DFT results

Crystal	Space group	Method	Volume of the unit cell [Å³]	Number of formula units Z
LiVO2	P63/mmc	r²SCAN	64.40	2